Computed values

Q: What does r²SCAN+rVV10 give for Co(0001) on Pb-ended PbTiO3(100) (tetragonal perovskite structure)?
A: The equilibrium interfacial distance d_0 is 2.30 angstrom.

Q: What does r²SCAN+rVV10 give for a Pt(111) coating on Zr-terminated SrZrO3(101)?
A: The equilibrium interfacial distance d_0 is 2.09 angstrom.

Task: estimate the r²SCAN+rVV10 result for a Cr(110) coating on BeAl2O4(100).
Answer: equilibrium interfacial distance d_0 1.67 angstrom

Q: What does r²SCAN+rVV10 give for a Pd(001) coating on SnO2(101)?
A: The equilibrium interfacial distance d_0 is 1.66 angstrom.

Task: estimate the r²SCAN+rVV10 result for a Ru(0001) coating on polar orthorhombic hafnia-structured HfO2(100).
Answer: equilibrium interfacial distance d_0 1.69 angstrom

Task: estimate the r²SCAN+rVV10 result for an Ir(111) coating on BeAl2O4(100).
Answer: equilibrium interfacial distance d_0 2.10 angstrom

Q: What does r²SCAN+rVV10 give for Au(111) on ZrO2(111) (baddeleyite structure)?
A: The equilibrium interfacial distance d_0 is 2.18 angstrom.

Q: What does r²SCAN+rVV10 give for a Ga(010) coating on La-terminated La2SiO5(010)?
A: The equilibrium interfacial distance d_0 is 1.85 angstrom.